First-principles data

1. orthorhombic NaMnVO₄ [No. 63]: r²SCAN+U min(donor d weight at VB edge, acceptor d weight at CB edge) 52 %